Calculated properties

Within r²SCAN, from the Fermi surface, Co2NiGe2 (space group Pmma, no. 51) is found to have a ⟨ω_p⟩ of 4.12 eV.

Zr4O5N (space group P-42m) was studied in r²SCAN, from the Fermi surface, where its ⟨ω_p⟩ equals 2.97 eV.

Within r²SCAN, from the Fermi surface, KLaNi4P4 (space group P4/nmm, no. 129) is found to have a ⟨ω_p⟩ of 3.99 eV.

Within PBEsol, from the Fermi surface, Ti7Pd9Sb9 (space group C2, no. 5) is found to have a ⟨ω_p⟩ of 0.96 eV.